With r²SCAN, we obtain for T′-Sm2CuO4 in I4/mmm a Neel temperature without 4f moments of 157 K, a mean field temperature without 4f moments of 357 K, a Curie Weiss temperature without 4f moments of -334 K, a magnon bandwidth of 520 meV and a fastest magnon speed of 140 km/s.